Simulation summary

Ti2Ga (space group P63/mmc)
functional: r²SCAN
cell volume (Z = 2): 95.91 Å³

KHClF (space group Ima2)
functional: r²SCAN
volume of the conventional unit cell (Z = 4): 310.2 Å³